DFT results

DFT-HSE06 predicts that Eu1 I4 Sn1 in #10 has a calculated min. direct gap of 2.59 eV and a bandgap calculated with spin–orbit coupling (SOC) of 2.25 eV.

DFT-r2SCAN predicts that Fe7Ni in Im-3m has a density of states at the Fermi energy of 0.30 per eV per atom.

r2SCAN+rVV10 with HSE06 band edges predicts that AlN(11-20) (P6<sub>3</sub>mc) with an YMg(110) (Pm-3m) overlayer (remark: this method failed a lab check: a barrier's change between two metals on one substrate) has an n-type SBH of 2.34 eV and a p-type SBH of 3.30 eV.

r2SCAN+rVV10 gives Hg3Te2IBr in C2/m a number of 5p electrons per iodine atom in filled states of 5.7, an occupied I 5p band center relative to the valence band maximum of -1.16 eV, a number of 4p electrons per bromine atom in filled states of 5.7 and an occupied Br 4p band center relative to the valence band maximum of -1.64 eV.

DFT-r2SCAN gives In1 La1 Rh1 in #189 a number of 5d electrons per lanthanum atom in filled states of 2.1, a mean energy of the filled lanthanum 5d states measured from the Fermi level of -2.25 eV, a number of 4f electrons per lanthanum atom in filled states of 0.2, a mean energy of the filled lanthanum 4f states measured from the Fermi level of -1.56 eV, a number of 4d electrons per rhodium atom in filled states of 8.4 and a mean energy of the filled rhodium 4d states measured from the Fermi level of -2.10 eV.

r2SCAN+rVV10 predicts that C6N2Se2S2Cl2 in P21/c has an elastic tensor component C<sub>11</sub> of 50.5 GPa, an elastic tensor component C<sub>12</sub> of 20.1 GPa, an elastic tensor component C<sub>13</sub> of 8.4 GPa, an elastic tensor component C<sub>22</sub> of 22.3 GPa, an elastic tensor component C<sub>23</sub> of 8.6 GPa and an elastic tensor component C<sub>33</sub> of 46.9 GPa.

r2SCAN + spin-orbit coupling predicts that n-type carriers in Ba1 Ca1 Mg1 P2 in #36 has a Seebeck coefficient α for a doping density of 1e+18/cm³ at 600 K of -498 uV/K, a Seebeck coefficient α for a doping density of 1e+19/cm³ at 600 K of -303 uV/K, a Seebeck coefficient α for a doping density of 1e+20/cm³ at 600 K of -135 uV/K and a Seebeck coefficient α for a doping density of 1e+21/cm³ at 600 K of -63 uV/K.

DFT-r2SCAN predicts that Nb3MnB7 in Cmcm has an average Bader volume of Nb of 11.9 Å3, an average Bader volume of Mn of 8.5 Å3 and an average Bader volume of B of 8.0 Å3.

DFT-PBEsol gives Cd5 Se7 Zn2 in #160 (+1% biaxial strain in the (0001) plane) a hole effective mass m<sub>h</sub>* harmonically averaged over directions of 0.182 m_0, an E<sub>strain</sub> of 1.235 meV/atom and an average in-plane stress (σ<sub>xx</sub> + σ<sub>yy</sub>)/2 (tensile > 0) of 0.885 GPa.

DFT-HSE06 predicts that Ag2 Br7 Rb3 in #139 has a calculated bandgap of 0.0 eV.

DFT-HSE06 gives a random substitutional alloy of AgIn<sub>x</sub>Al<sub>1−x</sub>Te<sub>2</sub> (x = 0.5) in #122 a bandgap calculated with spin–orbit coupling (SOC) of 1.30 eV and a calculated band-gap bowing of 0.34 eV.

DFT-r2SCAN gives Cu4 Te4 Ti1 (1 1 2) in #121 a γ<sub>surf</sub> of 0.5 J/m2.